First-principles data

Ta-Mn-Fe compound Ta₆MnFe₅ (space group #71) / DFT-r2SCAN / elastic constant (C44): 81.5 GPa / elastic constant (C55): 94.5 GPa / elastic constant (C66): 81.7 GPa
MgGe₂ (magnesium germanide) (space group #166) / DFT-r2SCAN / elastic constant (C11): 116 GPa / elastic constant (C12): 29.8 GPa / elastic constant (C13): 36.0 GPa / elastic constant (C33): 98.0 GPa / elastic constant (C44): 23.7 GPa / elastic constant (C14): -1.8 GPa